Calculations on Al2GaP2As (Imm2, #44) with DFT (r2SCAN) yield a volume of the conventional unit cell of 254.2 Å³ and a number of formula units Z of 2.
With DFT-PBEsol, we obtain for MoCo2Ni (I-4m2) a conventional cell volume (8 atoms) of 90.25 Å³.
With hybrid DFT (HSE06), we obtain for Sc2In2S (R-3m, #166) a unit cell volume (hexagonal axes) of 337.4 Å³, a number of atoms in the cell of 15 and a volume per atom of 22.49 Å³.
With DFT-PBEsol, we obtain for Y2Fe2Ga (P2/m) a volume of the conventional unit cell of 93.29 Å³ and a number of atoms in the cell of 5.